Simulation summary

At the DFT-HSE06 level, TlNiTcF₆ (Imma) shows a calculated band gap E_g of 2.60 eV.
According to DFT-HSE06, Ba₂I₃Br (C2/m) has a calculated band gap E_g of 4.81 eV.
According to revTPSS, BeCaO₂ (I-42d) (+1% (001) biaxial strain) has a calculated band gap E_g of 4.78 eV.
At the DFT-r2SCAN level, AuIrS₂ (R-3m) shows a calculated band gap E_g of 1.30 eV.
At the HISS level, Nb₂Rh₂BiSb (P-4m2) shows a calculated band gap E_g of 0.00 eV.
At the SCAN level, ScWF6 (Fm-3m) shows a calculated band gap E_g of 0.00 eV.
At the DFT-HSE06 level, Y₄PdAu₂Zn (R-3m) ([11-20] axis strained uniaxially by +2%) shows a calculated band gap E_g of 0.00 eV.
Measurements on ZnS (P63mc) find a band gap of 3.85 eV (4H). At the MGGAC level, 4H-ZnS shows a calculated band gap E_g of 3.37 eV.
Measurements on Kr (solid, Fm-3m) find a band gap of 11.6 eV (single crystal). At the DSH level, Kr (P6₃/mmc) shows a calculated band gap E_g of 12.47 eV.
According to DFT-HSE06, Rb3SrCd2F9 (P-3m1) has a calculated band gap E_g of 6.17 eV.
According to TASK, Cd₄HgS₅ (Imm2) has a calculated band gap E_g of 1.97 eV.
According to DFT-HSE06, ZnCrO4 (P21/c) has a calculated band gap E_g of 3.59 eV.
According to DFT-r2SCAN, NbNi2Rh (P4/mmm) has a calculated band gap E_g of 0.00 eV.
According to DD-r²SCANH, Be₅CO₅ (Cm) has a calculated band gap E_g of 1.93 eV.
At the DFT-r2SCAN level, LuV₂Al₂₀ (Fd-3m) shows a calculated band gap E_g of 0.00 eV.
At the HISS level, Pb₂CdTe₃(001) (Immm) (thickness t = 19.9 Å) shows a calculated band gap E_g of 0.72 eV.
According to DFT-HSE06, Ca₄TeO₃ (Pm-3m) has a calculated band gap E_g of 3.53 eV.
At the DFT-HSE06 level, PdAu8In2 (C2/m) shows a calculated band gap E_g of 0.00 eV.
According to DFT-HSE06, Ag₃SF (R3) has a calculated band gap E_g of 1.49 eV.
According to PBEsol+DMFT, Fe₂Zn₂OS₃ (C222) has a calculated band gap E_g of 0.00 eV.
At the DD-r²SCANH with spin-orbit coupling level, Li₂MgNb₄O₈ (P2/m) shows a calculated band gap E_g of 2.36 eV.
At the DFT-HSE06 level, LaAuGe (P-6m2) shows a calculated band gap E_g of 0.00 eV.
According to LAK, Ga₃P₂Bi (P3m1) has a calculated band gap E_g of 0.00 eV.
According to DFT-HSE06, LaPtSb (P6₃mc) has a calculated band gap E_g of 0.00 eV.